Formula; Space group; Functional; Hole eff. mass (ab plane) [m₀]; c-axis hole effective mass [m₀]
FeInF₆; R3̄; r2SCAN+U; 2.3; 1.6